Li2CrO4 (dilithium chromate) [R-3, #148] by r2SCAN -> per-atom electron population of the occupied Cr(3d) states 3.9, band center ε_3d − E_VBM of occupied Cr states -3.47 eV, per-atom electron population of the occupied O(2p) states 4.8, band center ε_2p − E_VBM of occupied O states -1.83 eV